DFT results

Task: estimate the r²SCAN result for Mg5Sn2 [Ibam].
Answer: formation energy per atom -0.14 eV/atom

Task: estimate the r²SCAN result for Hg2Zn2O2(SeO4)2·H2O [Pbcm].
Answer: formation energy per atom -0.94 eV/atom

Task: estimate the TM result for FeCoRuGe [F-43m] (1/1 SL) (remark: doubtful: it includes the strain energy of another functional's geometry).
Answer: formation energy per atom -0.25 eV/atom

Task: estimate the r²SCAN result for La2PtZn2 [C2/m].
Answer: formation energy per atom -0.69 eV/atom

Q: What does r²SCAN give for Sr2Pt5B4 [C2/m]?
A: The formation energy per atom is -0.62 eV/atom.

Q: What does GGA-PBEsol give for Hf2CS MAX phase [P63/mmc]?
A: The formation energy per atom is -1.47 eV/atom.

Task: estimate the r²SCAN result for La2Ir4AuSn3 [P-4m2].
Answer: formation energy per atom -0.58 eV/atom

Task: estimate the r²SCAN result for Sc4NBr3Cl2 [C2/m].
Answer: formation energy per atom -1.91 eV/atom

Q: What does r²SCAN+rVV10 give for Cd(SH)I [Pmn21]?
A: The formation energy per atom is -0.52 eV/atom.

Q: What does SevenNet-0 (machine-learned potential) give for Cu6InSn [P-3m1] (2 + 2 superlattice)?
A: The formation energy per atom is 0.00 eV/atom.

Task: estimate the r²SCAN result for ordered Mg0.2Hg0.4Zn0.4Te [R3m] (ordered, space group R3m, 21% unlike pairs).
Answer: formation energy per atom -0.49 eV/atom

Task: estimate the r²SCAN result for FeIr4Zn2Sn [P4/mmm].
Answer: formation energy per atom -0.21 eV/atom